DFT results

Formula & Space group & System & Method & Remark & Result \\
\hline
GaN(000-1) with a TaNi$_{3}$ overlayer & - & - & r²SCAN with HSE06 band edges & this method failed its lab check & electron barrier 1.34 eV; hole barrier 1.81 eV \\
BaInF5 & Immm, orthorhombic & - & DFT-r2SCAN & - & electron effective mass 0.63 m_e \\
Al$_{6}$NP$_{3}$As$_{2}$ & Pm & - & MACE-MPA-0+D3(BJ) (machine-learned potential) & - & lowest optical phonon at the zone centre (negative if imaginary) 70.59 cm⁻¹ \\
Ag$_{4}$CuIn & F-43m & - & DFT (LDA) & - & formation energy 0.25 eV/atom \\
Zr3Rh2PdAl3 & P-62m & - & SevenNet-l3i5 (machine-learned potential) & - & bulk modulus 137 GPa \\
Ga$_{0.8}$Al$_{0.2}$O$_{0.91}$N$_{0.39}$ in contact with 4H-SiC & - & - & dielectric-dependent PBE0 & a learned potential made the glass & calculated insulator gap 3.908 eV \\
Sr$_{2}$IrPt$_{3}$Sn$_{4}$ & P-4m2 & - & DFT-r2SCAN & - & absorption of a small sphere in water (400 to 700 nm) 28 μm²/μm³; absorption of a small sphere in water (700 to 1350 nm) 5.1 μm²/μm³ \\
Si$_{3}$GeS$_{8}$ & P1 & - & HSE06+D3(BJ) & doubtful: it includes the strain energy of another functional's geometry & energy of mixing from SiS2 and GeS2 in the P21/c structure 0.922 meV/atom \\
Pr$_{3}$Si$_{2}$S$_{8}$Br & C2/c & - & DFT-r2SCAN & - & field gradient Vzz (Si) -0.85 ×10²¹ V/m²; field gradient's asymmetry (Si) 0.17; field gradient Vzz (Br) -14.1 ×10²¹ V/m²; field gradient's asymmetry (Br) 0.19; quadrupole coupling size (Br) 105 MHz; highest NQR line (Br) 52.8 MHz \\
Ba$_{2}$TiS$_{4}$ & Pnma & point defect $\mathrm{V_{S}}$, Wyckoff position 8d at (0.17, 0.51, 0.65), chemical potential limit that minimizes the defect formation energy & r²SCAN+rVV10 with HSE06 band edges & further charges may be stable; From another starting structure this defect rearranged the whole cell, so a lower form exists, its energies are upper limits, and its levels may be wrong & formation energy with Fermi level at valence band top (charge +2) -0.69 eV; formation energy with Fermi level at valence band top (charge +1) 0.05 eV; formation energy with Fermi level at valence band top (charge 0) 2.59 eV \\
LiAuTe & F-43m & - & PET-MAD-S 1.6 (machine-learned potential) & - & lowest optical phonon at the zone centre (negative if imaginary) 90.51 cm⁻¹ \\
Ni$_{2}$CuGa & P4/mmm & - & PET-OMat-S (machine-learned potential) & - & bulk modulus 166 GPa \\
SrPu(PO$_{4}$)$_{2}$ & C2/m & - & r²SCAN+U & - & electrons per atom (filled shells, Pu 6d) 1.3; band centre from the valence band top (filled shells, Pu 6d) -4.09 eV; electrons per atom (filled shells, Pu 5f) 4.7; band centre from the valence band top (filled shells, Pu 5f) -1.49 eV; electrons per atom (filled shells, P 3p) 1.0; band centre from the valence band top (filled shells, P 3p) -4.95 eV \\
K$_{2}$BaPa$_{2}$O$_{7}$ & I4/mmm & - & DFT-r2SCAN & - & formation energy -3.29 eV/atom \\
Ga$_{2}$SiS & I-42d & point defect $\mathrm{V_{Ga}}$ & r²SCAN with HSE06 band edges & further charges may be stable & unpaired electrons (charge +1) 0.00; unpaired electrons (charge -1) 0.00; unpaired electrons (charge -2) 1; unpaired electrons (charge -3) 0.00 \\
Te$_{2}$O$_{3}$F$_{2}$ & P-1 & point defect $\mathrm{H_{i}}$ & r²SCAN+rVV10 with HSE06 band edges & - & zero phonon line (hole capture at charge 0) 3.35 eV; relaxation energy (hole capture at charge 0) 1.93 eV; mean phonon energy (hole capture at charge 0) 41 meV; lower bound on the Huang Rhys factor (hole capture at charge 0) 47.0; classical barrier to nonradiative capture (hole capture at charge 0) 0.26 eV; emission peak if radiative (hole capture at charge 0) 1.42 eV \\
Cs3Er(AsO4)2 & P-3m1 & - & DFT-r2SCAN & - & electrons per atom (filled shells, As 4p) 1.2; band centre from the valence band top (filled shells, As 4p) -4.15 eV; electrons per atom (filled shells, O 2p) 5.0; band centre from the valence band top (filled shells, O 2p) -1.74 eV \\
Ag2HgGeS4 & I-42m & - & PET-OMAD-S+D3(BJ) (machine-learned potential) & - & lowest optical phonon at the zone centre (negative if imaginary) 22.08 cm⁻¹ \\
La$_{6}$Ru$_{2}$Ag & C2/m & - & DFT-r2SCAN & - & nearest neighbours (La–Ru) 2.42 Å; nearest neighbours (La–Ag) 3.08 Å \\
RhPdSi$_{2}$ & Pmc2$_{1}$ & - & DFT-r2SCAN & - & field gradient Vzz (Rh) 3.79 ×10²¹ V/m²; field gradient's asymmetry (Rh) 0.47; field gradient Vzz (Pd) 5.37 ×10²¹ V/m²; field gradient's asymmetry (Pd) 0.58; quadrupole coupling size (Pd) 85.7 MHz; highest NQR line (Pd) 24.3 MHz \\
polar orthorhombic zirconium(IV) oxide & - & point defect $\mathrm{Mg_{Zr}}$ & DFT-HSE06 & - & transition level above valence band (+1/0) 0.65 eV; transition level below conduction band (+1/0) 4.85 eV; transition level above valence band (0/-2) 1.40 eV; transition level below conduction band (0/-2) 4.10 eV \\
Pd5Ag2Sb & I4/mmm & - & DFT-r2SCAN & - & bulk modulus 149 GPa \\
AgCdCr$_{4}$Se$_{8}$ & F-43m & - & DFT-r2SCAN & - & bulk modulus 72 GPa \\
K2NaYb3S6 & C2/m & - & DFT-r2SCAN & doubtful & lattice constant a 6.908 Å; lattice constant b 11.96 Å; mean distance to the nearest neighbour 2.810 Å \\